Simulation summary

MgV2O5 (#59) | r2SCAN+U | volume of the conventional unit cell 185.3 Å³ | number of formula units Z 2 | volume per atom 11.58 Å³
Ga3Al5As3Sb5 (#160) | PBEsol | volume of the conventional unit cell (hexagonal axes) 1276 Å³ | number of formula units Z 3 | volume per atom 26.59 Å³
MgYAl4 (#71) | PBEsol | volume of the conventional unit cell (Z = 2) 233.6 Å³ | volume per atom 19.47 Å³
FrKCl2 (R-3m) | vdW-DF2 | volume of the conventional unit cell (hexagonal axes) 465.6 Å³ | number of atoms in the cell 12 | volume per atom 38.80 Å³
TaBeB (#187) | r2SCAN | volume of the conventional unit cell 29.61 Å³ | number of formula units Z 1
La4O4(SeO3)Se (#2) | r2SCAN | volume of the conventional unit cell (26 atoms) 463.8 Å³
Rb2TeAt6 (#87) | PET-MAD-S 1.6+D3(BJ) (machine-learned potential) | volume of the conventional unit cell 856.1 Å³ | number of atoms in the cell 18
Co5Si (#65) | HSE06 (remark: doubtful) | volume of the conventional unit cell 136.9 Å³ | number of atoms in the cell 12 | volume per atom 11.41 Å³
KFeAlH6 (#149) | HSE06 | volume of the conventional unit cell 94.25 Å³ | number of atoms in the cell 9
Ba2HgS5 (#62) | r2SCAN0 | volume of the conventional unit cell (32 atoms) 895.4 Å³
FeB31N32 (Imm2) | vdW-DF3-opt2 | volume of the conventional unit cell (Z = 2) 1149 Å³
Lu4O5S (C2/m) | r2SCAN | volume of the conventional unit cell 564.4 Å³ | number of formula units Z 4